## Co2 Ir1 Rh1 Ta4 (Amm2)
DFT (PBEsol) results
near-Fermi-level density of states (DOS, window half-width ≈ 0.2 eV): 0.935 states/eV per atom

## NaTcCl4 (P-1)
r2SCAN+rVV10 results
energy above hull (E_hull): 45 meV/atom
cohesive energy per atom: 3.53 eV/atom
D_calc: 3.11 g/cc

## C8H16CuF6N4O4 (C2/c)
r2SCAN+rVV10 results
energy above hull (E_hull): 220 meV/atom
cohesive energy per atom: 4.31 eV/atom
D_calc: 2.05 g/cc

## o-P2O5
DFT (r2SCAN) results
remark: signs depend on the cell's orientation
r42 (electronic contribution): -0.22 pm/V
r51 (electronic contribution): -0.27 pm/V
r33 (electronic contribution): -0.31 pm/V
r13 (electronic contribution): -0.26 pm/V
r23 (electronic contribution): -0.21 pm/V

## Co1 H6 K1 Sr1 (F-43m)
DFT (r2SCAN) results
electron effective mass m_n* (density of states): 1.8 m_0
N_C (300 K): 6.3e+19 cm^-3
gap to the next-higher conduction band: 2.28 eV
energy separation between the two highest valence bands: 0.00 eV

## Cs2KGdCl6 (Fm-3m)
r2SCAN+rVV10 results
energy above hull (E_hull): 17 meV/atom
cohesive energy per atom: 3.98 eV/atom
D_calc: 3.25 g/cc

## Rh2PdIn3 (P-3m1)
DFT (r2SCAN) results
ħω_p (intraband, unscreened): 4.81 eV
minimum Drude plasma frequency over polarization directions: 4.48 eV
energy of the lowest plasmon mode: 12.09 eV
plasmonic figure of merit −ε′/ε″ at 633 nm: 0.15
percentage of solar radiation absorbed by an opaque slab: 41 %
visible light transmittance of a 10 nm film: 42 %

## Hf6 O35 Sr24 Te1 (P1)
hybrid DFT (HSE06) results
calculated energy band gap: 4.03 eV

## Cu4 Gd4 Rb2 S9 (C2/m), (001) surface, top layer Cu, then S, from the bulk band edges
hybrid DFT (HSE06) results
surface electron affinity (EA): 3.51 eV

## As1 B2 P1 (I-42d)
DFT (r2SCAN) results
V/N: 12.6 Å³/atom

## HfPt2Se5Te (P3m1), -1.5% biaxial strain in the (0001) plane
r2SCAN+rVV10 results
remark: doubtful: the average over energy may be far from the value at the Fermi level itself, and can even change the other way
near-Fermi-level density of states (DOS, window half-width ≈ 0.2 eV): 0.105 states/eV per atom

## Fe3Co4Ge (P4/mmm)
DFT (r2SCAN) results
resistivity–mean free path product along the worst axis: 14.0 ×10⁻¹⁶ Ω m²
spin polarization of the current: 89 %

## Ir1 Pt4 (I4/m)
DFT (r2SCAN) results
D(E_F) with spin-orbit interaction: 1.48 per eV per atom
cohesive energy E_c including the spin-orbit interaction: 5.34 eV/atom

## Mg1 Ni2 O4 (I4_1/a), ferromagnetic (110) planes stacked antiferromagnetically
DFT (PBEsol) results
magnetization M: 0.00 μ_B/atom

## La4YIn5 (P4/mmm)
DFT (r2SCAN) results
shear modulus: 22.9 GPa
elastic modulus: 60.0 GPa
transverse contraction ratio: 0.31
D_calc: 6.74 g/cc
hydrostatic bulk modulus: 53.2 GPa
elastic anisotropy index Aᵁ: 3.1

## Ca1 Fe2 In3 (Cmcm)
DFT (r2SCAN) results
magnetization M: 0.00 μ_B/atom